Within mBEEF, trigonal V₂O [No. 164] is found to have a volume of the conventional unit cell (Z = 1) of 31.16 Å³ and a volume per atom of 10.39 Å³.
cubic HfFe₂Al [No. 221] was studied in PET-OMat-S (machine-learned potential), where its conventional cell volume equals 219.0 Å³ and its number of formula units Z equals 4.
Within PET-OMAD-S+D3(BJ) (machine-learned potential), triclinic C₃₀H₂₀ [No. 2] is found to have a cell volume of 932.3 Å³ and a number of atoms in the cell of 100.
monoclinic V₆Cr₃Mn [No. 11] was studied in r2SCAN, where its conventional cell volume equals 254.0 Å³ and its number of atoms in the cell equals 20.
Within r2SCAN, Y3Al4Sn2 [P-62m] is found to have a unit cell volume of 202.1 Å³ and a number of formula units Z of 1.
orthorhombic Pt₄Ag₄Mg₃Pb [No. 25] was studied in LDA, where its cell volume V equals 212.4 Å³, its number of atoms in the cell equals 12 and its volume per atom equals 17.70 Å³.
Within PBEsol, orthorhombic Pd₂PtSn₂ [No. 36] is found to have a cell volume of 348.5 Å³ and a number of formula units Z of 4.
orthorhombic CoVO₄ [No. 65] was studied in r2SCAN, where its unit cell volume equals 109.0 Å³, its number of atoms in the cell equals 12 and its volume per atom equals 9.081 Å³.
Within r2SCAN, orthorhombic lead zirconate [No. 55] is found to have a unit-cell volume (40 atoms) of 575.2 Å³ and a volume per atom of 14.38 Å³.
Within rSCAN, VTaGe4 [Pmc21] is found to have a unit-cell volume (12 atoms) of 191.9 Å³.
rhombohedral HfGeS₂ [No. 166] was studied in LDA, where its unit cell volume (hexagonal axes, Z = 3) equals 247.8 Å³ and its volume per atom equals 20.65 Å³.
trigonal InAl₄GaN₆ [No. 156] was studied in r2SCAN+rVV10, where its volume of the conventional unit cell equals 136.0 Å³ and its number of formula units Z equals 1.
Within vdW-DF-cx, rhombohedral CuCNSe [No. 160] is found to have a cell volume (hexagonal axes) of 241.1 Å³ and a number of formula units Z of 3.
tetragonal HfTiMoPd [No. 99] was studied in PET-OMat-S (machine-learned potential), where its conventional cell volume equals 68.25 Å³, its number of atoms in the cell equals 4 and its volume per atom equals 17.06 Å³.
Within r2SCAN, monoclinic Zn₃AsI₃ [No. 6] is found to have a unit cell volume of 218.8 Å³ and a number of formula units Z of 1.
cubic Mg₃VO₄ [No. 221] was studied in CHGNet 0.3.0 (machine-learned potential), where its conventional cell volume equals 80.30 Å³ and its number of formula units Z equals 1.
tetragonal BaRuBH [No. 129] was studied in r2SCAN, where its conventional cell volume (8 atoms) equals 147.4 Å³.
Within r2SCAN, tetragonal CaLa₂YRu [No. 123] is found to have a unit-cell volume (5 atoms) of 174.6 Å³.
Within MACE-MPA-0 (machine-learned potential), orthorhombic Na₃In₃P₂ [No. 47] is found to have a conventional cell volume (8 atoms) of 258.5 Å³.
trigonal TaWS₄ [No. 164] was studied in optB88-vdW, where its volume of the unit cell equals 227.4 Å³ and its number of formula units Z equals 2.
cubic MgPd₄ [No. 198] was studied in r2SCAN, where its unit cell volume (20 atoms) equals 305.0 Å³.
PbSn4Se5 [C2/m] was studied in PBEsol, where its volume of the conventional unit cell (Z = 2) equals 534.2 Å³.
Within PBEsol, cubic CaTl₃ [No. 221] is found to have a unit cell volume of 108.3 Å³ and a number of atoms in the cell of 4.
monoclinic MgZnGe₂O₆ [No. 8] was studied in rigid-ion Morse (force field), where its unit-cell volume equals 218.8 Å³ and its number of atoms in the cell equals 20.